Calculated properties

Rb2PrCl5 (space group Pnma)
functional: r2SCAN+rVV10
remark: 4f levels left out
distance to the convex hull: 0.0 meV/atom
calculated density: 3.46 g/cm3

K2CaZnP2 (space group Ibam)
functional: r2SCAN+rVV10
distance to the convex hull: 52 meV/atom
cohesive energy per atom: 2.87 eV/atom
calculated density: 2.60 g/cm3

Na2Ag2ThTe4 (space group C2/m)
functional: r2SCAN+rVV10
distance to the convex hull: 8 meV/atom
cohesive energy per atom: 3.70 eV/atom
calculated density: 6.31 g/cm3
heat of formation with spin-orbit effects included: -0.916 eV/atom

BaTe2 (space group C2/m)
functional: r2SCAN+rVV10
distance to the convex hull: 85 meV/atom
cohesive energy per atom: 3.76 eV/atom
calculated density: 5.43 g/cm3
heat of formation with spin-orbit effects included: -1.342 eV/atom